First-principles data

When the (0 1 3) surface of Al1 Co2 Pr2 [Immm] is calculated with DFT-r2SCAN, the surface energy γ is 1.06 J/m².

We ran DFT-r2SCAN on C1 Ga1 W2 [R3m] ((0001) biaxial strain, ε = -1.2%) and found that its volume is 13.0 Å3/atom.

When Ni1 P3 W2 [C2/m] is calculated with DFT-r2SCAN, the volume is 14.0 Å3/atom.

When As6 Hf1 Sc5 [C2/m] is calculated with DFT-r2SCAN, the plasma frequency is 3.54 eV, the rms Fermi velocity ⟨v_F²⟩^(1/2) is 7.27 ×10⁵ m/s, the resistivity–mean free path product (ρλ) is 28.8 ×10⁻¹⁶ Ω m², the minimum unscreened plasma frequency is 3.47 eV, the maximum plasma energy ħω_p is 3.66 eV and the product of bulk resistivity and mean free path (ρ_0λ) along the optimal axis is 27.1 ×10⁻¹⁶ Ω m².

When Ag1 P2 Sr2 Zn1 [P-6m2] is calculated with PET-OMat-S (machine-learned potential), the C44 is 27.92 GPa, the VRH Poisson's ratio is 0.290, the longitudinal wave speed c_L in a polycrystal is 4.257 km/s, the polycrystalline shear wave velocity is 2.314 km/s and the elastic Debye temperature θ_D is 268.5 K.

When C12H12Br2CdN2 [C2/c] is calculated with r2SCAN+rVV10, the stiffness coefficient c11 is 17.9 GPa, the stiffness coefficient c12 is 8.7 GPa, the stiffness coefficient c13 is 13.9 GPa, the stiffness coefficient c22 is 37.8 GPa, the stiffness coefficient c23 is 6.5 GPa and the stiffness coefficient c33 is 18.3 GPa.

When Al1 Ni7 [I4/mmm] ((100) biaxial strain, ε = +0.75%) is calculated with DFT-PBEsol, the magnetic moment per atom is 0.32 μB per atom.

We ran DFT-r2SCAN on Co2 Ni4 Sc1 [I4/mmm] and found that its free-carrier plasma energy without interband screening is 4.30 eV, its smallest principal Drude plasma energy ħω_p is 4.20 eV, its plasmonic figure of merit −ε′/ε″ at 633 nm is 0.20, its total solar absorptance of an opaque surface is 34 % and its daylight transmittance of a 10 nm film is 18 %.

When n-type carriers in C5H6BiCl4N [Cc] is calculated with HSE06 + spin-orbit coupling, the peak τ-scaled power factor σS²/τ at room temperature is 5.4 ×10¹⁰ W/(m K² s), the peak τ-scaled power factor σS²/τ at 600 K is 8.4 ×10¹⁰ W/(m K² s) and the peak τ-scaled power factor σS²/τ at 900 K is 8.6 ×10¹⁰ W/(m K² s).

We ran DFT-r2SCAN on C2 S2 Sc1 Zr3 [P3m1] and found that its volume is 15.5 Å3/atom.

When a Li dopant on a Zn site (Li_Zn) in leiteite ZnAs2O4 is calculated with r2SCAN+rVV10 with HSE06 band edges (remark: further charges may be stable), the full width at half maximum of the emission band at room temperature for electron capture at charge 0 is 0.63 eV.

We ran DFT-r2SCAN on Al1 Bi1 Cu2 S4 [I-42m] and found that its electric field gradient (EFG) V_zz at bismuth nuclei is 20.9 ×10²¹ V/m², its η_Q(Bi) is 0.00, its abs(C_Q) for Bi is 213 MHz, its highest Bi NQR frequency is 35.5 MHz, its electric field gradient (EFG) V_zz at copper nuclei is 0.42 ×10²¹ V/m² and its η_Q(Cu) is 0.00.

When Hf1 Ru1 Si1 [Ima2] is calculated with DFT-r2SCAN, the stiffness coefficient c11 is 321 GPa, the stiffness coefficient c12 is 146 GPa, the stiffness coefficient c13 is 154 GPa, the stiffness coefficient c22 is 375 GPa, the stiffness coefficient c23 is 132 GPa and the stiffness coefficient c33 is 375 GPa.

We ran DFT-PBEsol on Ge3 Si2 Sn1 [Cm] and found that its volume is 23.5 Å3/atom.

We ran r2SCAN+U+rVV10 on CuCoBrCl3 [P1] and found that its CBM effective mass is 6.00 m0.

When a film of crystalline NbRu on a-Al2O3 is calculated with r2SCAN with HSE06 band edges (remark: a learned potential made the glass; doubtful), the p-type Schottky barrier is 4.073 eV.

When a Sn dopant on a Bi site (Sn_Bi) in Bi2 S1 Se2 [Pnma] (growth environment most conducive to this defect, lattice site 4c (0.01, 0.25, 0.17)) is calculated with r2SCAN+rVV10 with HSE06 band edges (remark: further charges may be stable), the formation energy for E_F in the middle of the band gap is 0.58 eV.

We ran DFT-r2SCAN on Ni5 Sc1 [F-43m] and found that its magnetic moment per atom is 0.38 μB per atom.

When a H interstitial defect (H_i) in Cu3 Sb4 Tb3 [I-43d] (under the most favorable growth conditions for the defect) is calculated with r2SCAN with HSE06 band edges, the formation energy E_f of the defect with charge +1 for a Fermi level at the top of the valence band is 1.15 eV, the formation energy E_f of the defect with charge 0 for a Fermi level at the top of the valence band is 1.72 eV and the formation energy E_f of the defect with charge -1 for a Fermi level at the top of the valence band is 2.46 eV.

When Sr3Cu2Sc2O5S2 [I4/mmm] is calculated with r2SCAN+rVV10, the compression modulus is 104 GPa.

We ran DFT-HSE06 on Cs4CoO4 [I-42m] and found that its maximum absolute local magnetic moment on Co (atomic-sphere integration) is 3.04 μ_B and its maximum absolute local magnetic moment on O (atomic-sphere integration) is 0.39 μ_B.

When Br8 Li2 Sn3 [C2/m] is calculated with HSEsol, the volume is 31.5 Å3/atom.

We ran DFT-r2SCAN on Ni1 Rh6 Zn1 [C2/m] and found that its PDOS(E_F) of nickel 3d orbitals per eV per atom of Ni is 1.17, its PDOS(E_F) of rhodium 4d orbitals per eV per atom of Rh is 0.88 and its PDOS(E_F) of zinc 3d orbitals per eV per atom of Zn is 0.022.

When Ni1 O3 Tl1 [Pnma] is calculated with r2SCAN+U, the plasma frequency is 2.14 eV, the rms Fermi velocity ⟨v_F²⟩^(1/2) is 3.70 ×10⁵ m/s, the resistivity–mean free path product (ρλ) is 41.7 ×10⁻¹⁶ Ω m², the minimum unscreened plasma frequency is 2.09 eV, the maximum plasma energy ħω_p is 2.20 eV and the product of bulk resistivity and mean free path (ρ_0λ) along the optimal axis is 40.4 ×10⁻¹⁶ Ω m².

We ran DFT-r2SCAN on Ag3SbO4 [P4122] (remark: has imaginary modes) and found that its electronic dielectric constant is 6.06, its index of refraction is 2.46, its birefringence magnitude is 0.002, its optical reflectivity at photon energies below E_g is 0.178, its electronic polarizability α_e is 16.7 Å³ per formula unit and its ω_LO,max is 633 cm-1.

When orthorhombic NaMnO2 is calculated with r2SCAN+U, the compression modulus is 104 GPa.

We ran LDA+U on K1 O6 Rb1 U2 [Fm-3m] and found that its largest local magnetic moment (spin contribution) is 0.852 μ_B.

When Cs3 O5 Re1 [Cmcm] is calculated with DFT-r2SCAN, the distance to the convex hull is 0.0 meV per atom, the cohesive energy of the solid is 4.62 eV per atom, the density is 5.66 g/cm3 and the formation energy E_f calculated with spin–orbit coupling (SOC) is -1.974 eV per atom.

When Ba4Sn3O10 [I4/mmm] (at 600 K) is calculated with DFT-r2SCAN, the frequency at 50% cumulative lattice thermal conductivity is 65 cm-1 and the frequency at 90% cumulative lattice thermal conductivity is 292 cm-1.

When Al5 Pd1 Rh1 Sr1 [Imm2] is calculated with DFT-r2SCAN, the electric field gradient (EFG) V_zz at strontium nuclei is 6.77 ×10²¹ V/m², the η_Q(Sr) is 0.15, the abs(C_Q) for Sr is 49.9 MHz, the highest Sr NQR frequency is 8.30 MHz, the electric field gradient (EFG) V_zz at palladium nuclei is 1.24 ×10²¹ V/m² and the η_Q(Pd) is 0.73.

When Ca2PdF6 [Cmce] is calculated with DFT-r2SCAN, the average second-order on-site IFC of Ca atoms is 130 N/m, the average second-order on-site IFC of Pd atoms is 372 N/m and the average second-order on-site IFC of F atoms is 110 N/m.

We ran r2SCAN+rVV10 on Ag1 Bi1 Mg1 [R3m] and found that its width of the hyperbolic region is 0.00 eV and its average interband contribution to Im(ε) in the 800–2500 nm range is 20.